DFT results

When La2ZnSe4 (phase not stated) is measured, the band gap is 1.86 eV. GW (G₀W₀@r2SCAN) predicts that La2ZnSe4 (Fd-3m) has a computed least direct gap of 1.33 eV, a quasiparticle weight at valence top of 0.75, a quasiparticle weight at conduction bottom of 0.78, a computed band gap with spin-orbit coupling of 1.21 eV and a computed least direct gap with spin-orbit coupling of 1.21 eV.